Computed values

Ag2Rh3Zn in P4/mmm, on the lattice of Ag2Cu3Zn
functional: PBEsol+DMFT
Sommerfeld constant: 28.014 mJ/(mol K²)

CoIr in P-3m1, (10-10)-oriented surface, 6.9 Å slab
functional: PBEsol+DMFT
Sommerfeld constant: 28.86 mJ/(mol K²)